C₁₈H₁₄BrNO₂S (No. 2)
functional: r2SCAN+rVV10
cell volume per atom: 10.3 Å³ per atom

sanguite (Cl₃CuK)
functional: r²SCAN
enthalpy of formation: -1.37 eV atom⁻¹
experimental value: formation enthalpy -667 kJ/mol (single crystal, 298.15 K)

AlCsPbSe₃ (No. 63)
functional: r2SCAN+rVV10
enthalpy of formation: -1.07 eV atom⁻¹

SnYZn (No. 194), 119Sn Mössbauer spectroscopy
functional: r²SCAN
isomeric shift of Sn referred to CaSnO₃ or SnO₂: 1.69 mm/s
Sn quadrupole splitting: 0.36 mm/s
V_zz at the Sn nucleus: -4.40 ×10²¹ V/m²
η_Q(Sn): 0.00

Ca₂GeMg₂Si (No. 99), lithium substituting for magnesium (Li(Mg)), at the chemical potential limit most favorable to the defect
functional: r2SCAN with HSE06 band edges
E_form (E_F at midgap): -0.13 eV

Ba₃Lu₄O₉ (No. 146)
functional: r²SCAN
remark: signs depend on the cell's orientation
ionic contribution to the Pockels coefficient r11: 2.18 pm/V
ionic contribution to the Pockels coefficient r33: 2.44 pm/V
ionic contribution to the Pockels coefficient r13: 0.72 pm/V
ionic contribution to the Pockels coefficient r51: 0.12 pm/V
ionic contribution to the Pockels coefficient r41: 0.06 pm/V
ionic contribution to the Pockels coefficient r22: 0.02 pm/V

Cr3Si (Fm-3m)
functional: r²SCAN
remark: doubtful
lowest optical phonon frequency at Γ (imaginary shown as negative): 214.8 cm^-1

FeLaSi₃ (No. 107)
functional: WC
density of electronic states g(E) within roughly 0.2 eV on either side of the Fermi level: 0.452 states/eV per atom

Al₅Rh₂Y (No. 71)
functional: r²SCAN
interband imaginary permittivity ε″ at 3 eV: 11
interband imaginary permittivity ε″ at 5 eV: 8.1

Ca₂O₆RuSc (No. 12), in the Sr₂ScRuO₆ lattice
functional: PBEsol
net spin moment: 0.30 μB/atom

Mg₂ScSn₃(100) slab (No. 65), 4.5 Å slab
functional: r2SCAN+D3(BJ)-ATM
remark: doubtful
density of electronic states g(E) within roughly 0.2 eV on either side of the Fermi level: 0.770 states/eV per atom

CaMnO₄Sn (No. 74)
functional: r2SCAN+U
K/μ: 3.68
longitudinal speed of sound: 6.04 km/s
transverse sound velocity: 2.70 km/s
average elastic wave velocity v_m: 3.05 km/s
T_Debye: 379 K
κ_ph,min: 1.1 W m-1 K-1

Ba2Rh3Bi4 (Fmmm)
functional: r2SCAN+rVV10
magnitude of the spin contribution to the rhodium magnetic moment in the presence of SOC: 0.24 μ_B
net spin moment with SOC: 0.76 μB per formula unit

C₄CoHgN₄Se₄ (No. 82), ε_biax = -1.6% in the (001) plane
functional: PBEsol+DMFT
calculated band gap: 2.74 eV

Cs₂Pd₃Se₄ (No. 69), free carriers (electrons)
functional: r2SCAN with spin–orbit coupling
remark: The undoped crystal's own electrons and holes change the coefficient by 10 μV/K or more up to 10¹⁸ per cm³ at 900 K, and the second set's often at heavier doping and lower temperature too. Those values hang on the gap, and on giving electrons and holes the same relaxation time. r2SCAN usually makes a gap too narrow. HSE06 gives these bands a gap of 1.80 eV
S at carrier concentration 1e+18 cm⁻³ and T = 300 K: -647 μV K⁻¹
S at carrier concentration 1e+19 cm⁻³ and T = 300 K: -449 μV K⁻¹
S at carrier concentration 1e+20 cm⁻³ and T = 300 K: -258 μV K⁻¹
S at carrier concentration 1e+21 cm⁻³ and T = 300 K: -90 μV K⁻¹

C₁₀H₆N₂O₄ (No. 2), chlorine substituting for oxygen (Cl(O)), crystallographic site 2i, (x, y, z) = (0.29, 0.43, 0.92)
functional: r2SCAN+rVV10 with HSE06 band edges
N_unpaired (q = +1): 0.00
N_unpaired (q = 0): 1

monoclinic Li₂MnO₈S₂
functional: HSE06
high-frequency dielectric constant ε_∞: 2.40
n: 1.55
Δn: 0.016
sub-gap reflectivity R: 0.046
electronic polarizability volume: 12.0 Å³ per formula unit

AgHI₂ (No. 49)
functional: r2SCAN+rVV10
m_e*: 0.30 m₀

BaFe₂O₆Sr (No. 123)
functional: r2SCAN+U
magnitude of C_Q(Sr): 2.91 MHz
highest NQR transition frequency for Sr: 0.484 MHz
V_zz at the Fe nucleus: 0.05 ×10²¹ V/m²
η_Q(Fe): 0.00

SrAu4P2 (R-3m)
functional: HSE06
K_0: 79 GPa

AsRuTa (No. 216)
functional: r²SCAN
remark: signs depend on the cell's orientation
ionic contribution to the Pockels coefficient r41: -1.15 pm/V

AlCl₅Cs₂ (No. 123)
functional: HSE06
calculated minimum direct band gap: 5.322 eV

BaNi₂P₄ (No. 139)
functional: r²SCAN
plasma frequency: 3.54 eV
root-mean-square Fermi velocity: 4.78 ×10⁵ m/s
interconnect figure of merit ρλ: 19.8 ×10⁻¹⁶ Ω m²
smallest principal plasma frequency: 3.36 eV
largest principal plasma frequency: 3.63 eV
ρλ product along the best axis: 19.3 ×10⁻¹⁶ Ω m²

HgS₃Zn₂(110) slab (No. 4), 7.6 Å slab
functional: PBEsol
valence band maximum below the vacuum level: 6.02 eV

ZrTa2Tc3 (P4/mmm)
functional: r²SCAN
interband imaginary permittivity ε″ at 0.5 eV: 30
interband imaginary permittivity ε″ at 0.75 eV: 13
interband imaginary permittivity ε″ at 1 eV: 13
interband imaginary permittivity ε″ at 1.25 eV: 11
interband imaginary permittivity ε″ at 1.5 eV: 13
interband imaginary permittivity ε″ at 2 eV: 27

sursassite Al₃H₃Mn₂O₁₄Si₃
functional: vdW-DF2
lattice parameter a: 8.839 angstrom
b: 5.876 angstrom
length of lattice vector c: 9.911 angstrom
beta: 109.26 °

Cu₂NiRh (No. 99)
functional: r²SCAN
colour parameter L*: 87
CIELAB a*: -1
CIELAB b* (+ yellow, − blue): 5
C* value in CIELAB color space: 5

ZrO2 (P42/nmc), interstitial Al
functional: r2SCAN with HSE06 band edges
remark: further charges may be stable
emission bandwidth at 300 K for hole capture by a center of charge +2: 0.68 eV

L12 MnPt₃, ε_biax = -0.8% in the (110) plane
functional: r²SCAN
density of electronic states g(E) within roughly 0.2 eV on either side of the Fermi level: 0.694 states/eV per atom
Fermi-surface average of v_F: 4.816 10⁵ m/s
spin polarization near the Fermi level: 21.45 %
largest single-site spin moment (m_max): 4.116 μ_B
strain energy per atom: 2.344 meV per atom
mean in-plane stress σ_∥ (positive = tensile): -3.182 GPa
experimental value: unstrained MnPt3 (Cu3Au type, Pm-3m): ordered moment 3.64 μB (for Mn)

AsHRb₂ (No. 63)
functional: r2SCAN+rVV10
magnitude of C_Q(As): 214 MHz
highest NQR transition frequency for As: 107 MHz
V_zz at the H nucleus: 1.41 ×10²¹ V/m²
η_Q(H): 0.00
magnitude of C_Q(H): 0.097 MHz
highest NQR transition frequency for H: 0.073 MHz

MnV5B8 (C2), -1% biaxial strain in the (100) plane
functional: PBEsol
remark: doubtful
largest single-site spin moment (m_max): 0.235 μ_B

Al₆Cu₅Pd (No. 65)
functional: r²SCAN
absorption cross section per unit volume of a small sphere in water from 400 to 700 nm: 9.7 μm²/μm³
absorption cross section per unit volume of a small sphere in water from 700 to 1350 nm: 3.4 μm²/μm³